Simulation summary

| formula | theory | remark | result |
|---|---|---|---|
| amorphous Al66Mg34 oxide | r2SCAN with HSE06's shift | a learned potential made the glass | theoretical Tauc gap 5.078 eV; refractive index at 633 nm 1.648 |
| Se$_{0.68}$S$_{0.19}$Si$_{0.13}$ glass | r2SCAN with HSE06's shift | a learned potential made the glass; this method failed a lab check: Tauc gap, between like materials | theoretical Tauc gap 1.617 eV |